Simulation summary

* TlBiTe2 (thallium bismuth ditelluride) (R-3m, #166): PBE+D3 enthalpy of formation -0.29 eV per atom
* Mg3BO3F3 (P6_3/m, #176): r²SCAN enthalpy of formation -3.34 eV per atom
* Al2InAsSb2 (Imm2, #44): PBEsol enthalpy of formation -0.18 eV per atom
* FeLiSe2 (R-3m, #166): r²SCAN enthalpy of formation -0.69 eV per atom
* Al5In2As6P (R3m, #160): r²SCAN enthalpy of formation -0.55 eV per atom
* SnRh2Cr (I4/mmm, #139): SevenNet-0 (machine-learned potential) enthalpy of formation -0.34 eV per atom
* ZnCdHg2Te4 (P-42m): vdW-DF3-opt2 enthalpy of formation -0.22 eV per atom
* Zr2Nb2Fe4As3P (Pm): PBEsol enthalpy of formation -0.82 eV per atom